DFT results

r2SCAN run on CoHf4S8 (C2/m) finished: NN Co–S separation = 2.48 Å, NN Hf–S separation = 2.52 Å
r²SCAN+rVV10 run on AgMg2GaSe4 (I-42m) finished: NN Ga–Se separation = 2.41 Å, NN Mg–Se separation = 2.56 Å, NN Ag–Se separation = 2.66 Å
r²SCAN+U run on Bi12CoO20 sillenite finished: NN Co–O separation = 1.80 Å, NN Bi–O separation = 2.08 Å
r2SCAN run on PdRuZr2 (P4/mmm) finished: NN Zr–Ru separation = 2.82 Å, NN Zr–Pd separation = 2.90 Å
r2SCAN run on C2O6RbSm (C2/c) finished: NN C–O separation = 1.27 Å, NN Sm–O separation = 2.35 Å, NN Rb–O separation = 2.88 Å
r²SCAN+U run on MgFeNpO6 (P-31c) finished: NN Np–O separation = 2.01 Å, NN Fe–O separation = 2.06 Å, NN Mg–O separation = 2.07 Å
r2SCAN run on In4La3Rh4 (Immm) finished: NN Rh–In separation = 2.72 Å, NN La–Rh separation = 3.00 Å
r2SCAN run on CsO8S2Tl (R-3) finished: NN S–O separation = 1.45 Å, NN Tl–O separation = 2.25 Å, NN Cs–O separation = 3.12 Å
r2SCAN run on Cs2LiRuH6 (P-3m1) finished: NN Ru–H separation = 1.73 Å, NN Li–H separation = 2.01 Å, NN Cs–H separation = 3.19 Å
r2SCAN run on CuMnS2 (R3m) finished: NN Cu–S separation = 2.26 Å, NN Mn–S separation = 2.32 Å
r²SCAN+rVV10 run on FRhSe (C2/m) finished: NN Rh–F separation = 2.17 Å, NN Rh–Se separation = 2.36 Å
r2SCAN run on Pt12ScSn3 (P4/mmm) finished: shortest Pt–Pt bond length = 2.81 Å, NN Sc–Pt separation = 2.81 Å, NN Pt–Sn separation = 2.84 Å